First-principles data

P₁₂Pr₅Ru₁₉ [P-62m]
functional: DFT-r2SCAN
elastic stiffness C11: 329 GPa
elastic stiffness C12: 175 GPa
elastic stiffness C13: 151 GPa
elastic stiffness C33: 307 GPa
elastic stiffness C44: 125 GPa

CoO₆Pr₂Pt [P2₁/c]
functional: r2SCAN+U
elastic stiffness C44: 79.4 GPa
elastic stiffness C55: 55.4 GPa
elastic stiffness C66: 62.5 GPa
elastic stiffness C15: -8.7 GPa
elastic stiffness C25: -3.9 GPa
elastic stiffness C35: 9.6 GPa

ThAs₂ (thorium diarsenide) [Pnma]
functional: DFT-r2SCAN
elastic stiffness C44: 48.7 GPa
elastic stiffness C55: 60.7 GPa
elastic stiffness C66: 80.5 GPa

C14 LuMg2 [P63/mmc]
functional: DFT-r2SCAN
elastic stiffness C11: 89.8 GPa
elastic stiffness C12: 29.6 GPa
elastic stiffness C13: 23.3 GPa
elastic stiffness C33: 95.8 GPa
elastic stiffness C44: 26.4 GPa

Nb5Al [Cmmm]
functional: DFT-r2SCAN
elastic stiffness C44: 55.2 GPa
elastic stiffness C55: 80.3 GPa
elastic stiffness C66: 40.6 GPa

Ga₂PtZn [Cmcm]
functional: DFT-r2SCAN
elastic stiffness C11: 101 GPa
elastic stiffness C12: 120 GPa
elastic stiffness C13: 82.1 GPa
elastic stiffness C22: 233 GPa
elastic stiffness C23: 76.2 GPa
elastic stiffness C33: 201 GPa

Bi₂Mg₂Yb [P-3m1]
functional: r2SCAN+rVV10
elastic stiffness C11: 80.1 GPa
elastic stiffness C12: 28.6 GPa
elastic stiffness C13: 22.8 GPa
elastic stiffness C33: 71.3 GPa
elastic stiffness C44: 30.7 GPa
elastic stiffness C14: 5.3 GPa

AgGaSe₃Zn [Cm]
functional: r2SCAN+rVV10 and r2SCAN
elastic stiffness C11: 109 GPa
elastic stiffness C12: 39.0 GPa
elastic stiffness C13: 50.3 GPa
elastic stiffness C22: 93.3 GPa
elastic stiffness C23: 47.6 GPa
elastic stiffness C33: 91.9 GPa

B₄MnNbTa [Imm2]
functional: DFT-r2SCAN
elastic stiffness C44: 207 GPa
elastic stiffness C55: 200 GPa
elastic stiffness C66: 251 GPa

Al₄CuPtSr₂ [Amm2]
functional: DFT-r2SCAN
elastic stiffness C44: 28.6 GPa
elastic stiffness C55: 30.7 GPa
elastic stiffness C66: 64.8 GPa

RuPtGaAl [Pmmm]
functional: DFT-r2SCAN
elastic stiffness C11: 307 GPa
elastic stiffness C12: 171 GPa
elastic stiffness C13: 167 GPa
elastic stiffness C22: 368 GPa
elastic stiffness C23: 144 GPa
elastic stiffness C33: 344 GPa

Pd₂Pt₅Zr [I4/mmm]
functional: DFT-r2SCAN
elastic stiffness C11: 277 GPa
elastic stiffness C12: 208 GPa
elastic stiffness C13: 189 GPa
elastic stiffness C33: 291 GPa
elastic stiffness C44: 98.5 GPa
elastic stiffness C66: 98.9 GPa